ClI2Sb (P-1, triclinic)
functional: r2SCANh
mean atomic volume: 44 Å³ per atom

NPdTi2V (P4/mmm, tetragonal)
functional: r²SCAN
mean atomic volume: 13 Å³ per atom